Al1 Ge1 Mo1 (No. 153); r2SCAN; r2SCAN work of adhesion to Zn(0001): 2.33 J/m^2